First-principles data

monoclinic ZnCdMgO3 in #8 by SevenNet-l3i5 (machine-learned potential) => unit cell volume (Z = 2) 164.7 Å³
ThCo in Cmcm by DFT (r2SCAN) => unit cell volume 163.3 Å³, number of formula units Z 4
wurtzite BP by DFT (PBE) => unit cell volume (Z = 2) 47.04 Å³
cubic Cu2Te in #225 by DFT (r2SCAN) => unit cell volume 229.0 Å³, number of formula units Z 4, volume per atom 19.08 Å³
tetragonal Sr6Sb3O2 in #139 by r2SCAN+rVV10 => unit cell volume 655.2 Å³, number of atoms in the cell 22
tetragonal VCoSe2 in #115 by DFT (r2SCAN) => unit cell volume (4 atoms) 86.12 Å³, volume per atom 21.53 Å³
monoclinic RuTl3Na2O6 in #12 by DFT (r2SCAN) => unit cell volume (Z = 2) 345.8 Å³
tetragonal RbMg4SbBi2 in #123 by r2SCAN+D3(BJ)-ATM => unit cell volume (Z = 1) 251.4 Å³